DFT results

sodium thallium iridium chloride (Na2TlIrCl8) [P2/m, no. 10] by r²SCAN+rVV10 shifted to the HSE06 gap => static refractive index n(0) 2.06, high-frequency dielectric constant ε_∞ 4.23, index of refraction at 589 nm 2.31, Δn(λ → ∞) 0.342, refractive-index anisotropy at 589 nm 0.676, direct absorption onset at α = 1 μm⁻¹ 1.97 eV